| Formula | Symmetry | Method | Result | observed |
|---|---|---|---|---|
| BaLa<sub>3</sub>Mn<sub>4</sub>O<sub>12</sub> | Im-3m | r2SCAN+U | E<sub>hull</sub> 7 meV/atom; DOS at E<sub>F</sub> 0.08 per eV per atom; Sommerfeld constant without mass enhancement 3.8 mJ/(mol K²); density ρ 6.72 g/cm3 | - |
| Y<sub>2</sub>FeNi<sub>3</sub>Ge<sub>4</sub> | P-4m2 | r2SCAN | E<sub>hull</sub> 20 meV/atom; E<sub>coh</sub> 4.88 eV/atom; DOS at E<sub>F</sub> 0.40 per eV per atom; Sommerfeld constant without mass enhancement 9.5 mJ/(mol K²); density ρ 7.27 g/cm3 | - |
| Nb<sub>12</sub>CuAl<sub>3</sub> | Pmmm | r2SCAN | E<sub>hull</sub> 49 meV/atom; E<sub>coh</sub> 5.89 eV/atom; DOS at E<sub>F</sub> 1.17 per eV per atom; Sommerfeld constant without mass enhancement 44.2 mJ/(mol K²); density ρ 7.59 g/cm3 | - |
| Hf<sub>2</sub>TiNiPd<sub>3</sub>As<sub>4</sub> | Pm | r2SCAN | E<sub>hull</sub> 19 meV/atom; E<sub>coh</sub> 4.97 eV/atom; DOS at E<sub>F</sub> 0.11 per eV per atom; Sommerfeld constant without mass enhancement 3.0 mJ/(mol K²); density ρ 9.66 g/cm3; formation enthalpy with spin-orbit coupling -0.798 eV/atom | - |
| CaRu<sub>2</sub>Zn<sub>3</sub> | P6/mmm | r2SCAN | E<sub>hull</sub> 69 meV/atom; E<sub>coh</sub> 3.31 eV/atom; DOS at E<sub>F</sub> 0.35 per eV per atom; Sommerfeld constant without mass enhancement 5.04 mJ/(mol K²); density ρ 7.33 g/cm3 | - |
| SrNiGa<sub>4</sub> | Cmcm | r2SCAN | E<sub>hull</sub> 99 meV/atom; E<sub>coh</sub> 3.37 eV/atom; DOS at E<sub>F</sub> 0.32 per eV per atom; Sommerfeld constant without mass enhancement 4.56 mJ/(mol K²); density ρ 6.39 g/cm3 | - |
| UAl3 | Pm-3m | r2SCAN | E<sub>hull</sub> 0.0 meV/atom; E<sub>coh</sub> 4.34 eV/atom; DOS at E<sub>F</sub> 0.50 per eV per atom; Sommerfeld constant without mass enhancement 4.68 mJ/(mol K²); density ρ 6.72 g/cm3; formation enthalpy with spin-orbit coupling -0.289 eV/atom | Sommerfeld coefficient = 41.6 mJ/(mol K²) (compacted powder, fit over 1.3 to 13 K, adiabatic calorimetry), density = 6.8 g/cm³ (theoretical density), formation enthalpy = -114.3 kJ/mol |
| Ni<sub>4</sub>CuSn | C2/m | r2SCAN | E<sub>hull</sub> 78 meV/atom; E<sub>coh</sub> 4.31 eV/atom; DOS at E<sub>F</sub> 0.71 per eV per atom; Sommerfeld constant without mass enhancement 10.08 mJ/(mol K²); density ρ 9.59 g/cm3; formation enthalpy with spin-orbit coupling -0.012 eV/atom | - |
| TaCrMn<sub>4</sub> | F-43m | r2SCAN | E<sub>hull</sub> 156 meV/atom; E<sub>coh</sub> 3.95 eV/atom; DOS at E<sub>F</sub> 0.63 per eV per atom; Sommerfeld constant without mass enhancement 8.94 mJ/(mol K²); density ρ 9.13 g/cm3; formation enthalpy with spin-orbit coupling 0.111 eV/atom | - |
| SrCu<sub>2</sub>P<sub>2</sub> | I4/mmm | r2SCAN | E<sub>hull</sub> 23 meV/atom; E<sub>coh</sub> 3.91 eV/atom; DOS at E<sub>F</sub> 0.21 per eV per atom; Sommerfeld constant without mass enhancement 2.45 mJ/(mol K²); density ρ 5.53 g/cm3 | - |
| Zr<sub>6</sub>In<sub>2</sub>ON | I4/mmm | r2SCAN | E<sub>hull</sub> 101 meV/atom; E<sub>coh</sub> 5.77 eV/atom; DOS at E<sub>F</sub> 0.84 per eV per atom; Sommerfeld constant without mass enhancement 19.7 mJ/(mol K²); density ρ 7.30 g/cm3 | - |
| La2Pd4Sn3 | Cmce | r2SCAN | E<sub>hull</sub> 42 meV/atom; E<sub>coh</sub> 4.62 eV/atom; DOS at E<sub>F</sub> 0.35 per eV per atom; Sommerfeld constant without mass enhancement 7.47 mJ/(mol K²); density ρ 8.98 g/cm3; formation enthalpy with spin-orbit coupling -0.833 eV/atom | - |
| K<sub>4</sub>Au<sub>8</sub>Ga | C2/m | r2SCAN | E<sub>hull</sub> 0.0 meV/atom; E<sub>coh</sub> 2.97 eV/atom; DOS at E<sub>F</sub> 0.23 per eV per atom; Sommerfeld constant without mass enhancement 7.0 mJ/(mol K²); density ρ 9.15 g/cm3; formation enthalpy with spin-orbit coupling -0.373 eV/atom | - |
| Ca<sub>2</sub>NiRh<sub>3</sub>Ga<sub>4</sub> | P-4m2 | r2SCAN | E<sub>hull</sub> 29 meV/atom; E<sub>coh</sub> 4.33 eV/atom; DOS at E<sub>F</sub> 0.37 per eV per atom; Sommerfeld constant without mass enhancement 8.8 mJ/(mol K²); density ρ 6.85 g/cm3 | - |
| La<sub>4</sub>Ir<sub>2</sub>Au | R-3m | r2SCAN+rVV10 | E<sub>hull</sub> 54 meV/atom; E<sub>coh</sub> 5.84 eV/atom; DOS at E<sub>F</sub> 0.79 per eV per atom; Sommerfeld constant without mass enhancement 13.02 mJ/(mol K²); density ρ 8.91 g/cm3; formation enthalpy with spin-orbit coupling -0.680 eV/atom | - |
| LaFeGa<sub>3</sub> | Pm-3m | r2SCAN | E<sub>hull</sub> 152 meV/atom; E<sub>coh</sub> 3.84 eV/atom; DOS at E<sub>F</sub> 0.33 per eV per atom; Sommerfeld constant without mass enhancement 3.90 mJ/(mol K²); density ρ 6.81 g/cm3 | - |
| La<sub>2</sub>Zn<sub>2</sub>Ge | C2/m | r2SCAN | E<sub>hull</sub> 115 meV/atom; E<sub>coh</sub> 3.48 eV/atom; DOS at E<sub>F</sub> 0.28 per eV per atom; Sommerfeld constant without mass enhancement 3.30 mJ/(mol K²); density ρ 6.72 g/cm3 | - |
| Mn3Pt12Sb | P4/mmm | r2SCAN | E<sub>hull</sub> 24 meV/atom; E<sub>coh</sub> 5.46 eV/atom; DOS at E<sub>F</sub> 0.69 per eV per atom; Sommerfeld constant without mass enhancement 25.9 mJ/(mol K²); density ρ 17.74 g/cm3; formation enthalpy with spin-orbit coupling -0.407 eV/atom | - |
| LaAu<sub>4</sub>Sn<sub>12</sub> | Im-3 | r2SCAN | E<sub>hull</sub> 22 meV/atom; E<sub>coh</sub> 3.55 eV/atom; DOS at E<sub>F</sub> 0.31 per eV per atom; Sommerfeld constant without mass enhancement 12.4 mJ/(mol K²); density ρ 8.81 g/cm3; formation enthalpy with spin-orbit coupling -0.224 eV/atom | - |
| CaPb<sub>3</sub> | Pm-3m | r2SCAN | E<sub>hull</sub> 0.0 meV/atom; E<sub>coh</sub> 3.04 eV/atom; DOS at E<sub>F</sub> 0.26 per eV per atom; Sommerfeld constant without mass enhancement 2.44 mJ/(mol K²); density ρ 9.26 g/cm3; formation enthalpy with spin-orbit coupling -0.419 eV/atom | - |
| FeNi<sub>9</sub>Si<sub>2</sub> | P4/mmm | r2SCAN | E<sub>hull</sub> 15 meV/atom; E<sub>coh</sub> 4.98 eV/atom; DOS at E<sub>F</sub> 0.46 per eV per atom; Sommerfeld constant without mass enhancement 13.1 mJ/(mol K²); density ρ 8.38 g/cm3 | - |
| Mg<sub>3</sub>Pt<sub>5</sub> | Cmmm | r2SCAN | E<sub>hull</sub> 1 meV/atom; E<sub>coh</sub> 4.96 eV/atom; DOS at E<sub>F</sub> 0.49 per eV per atom; Sommerfeld constant without mass enhancement 9.28 mJ/(mol K²); density ρ 14.19 g/cm3; formation enthalpy with spin-orbit coupling -0.733 eV/atom | - |
| Y<sub>2</sub>Ni<sub>5</sub>Si<sub>4</sub> | Fmmm | r2SCAN | E<sub>hull</sub> 103 meV/atom; E<sub>coh</sub> 5.28 eV/atom; DOS at E<sub>F</sub> 0.62 per eV per atom; Sommerfeld constant without mass enhancement 16.2 mJ/(mol K²); density ρ 6.03 g/cm3 | - |
| Y<sub>2</sub>MnRu<sub>3</sub> | R-3m | r2SCAN | E<sub>hull</sub> 0.0 meV/atom; E<sub>coh</sub> 5.37 eV/atom; DOS at E<sub>F</sub> 0.78 per eV per atom; Sommerfeld constant without mass enhancement 11.04 mJ/(mol K²); density ρ 8.32 g/cm3 | - |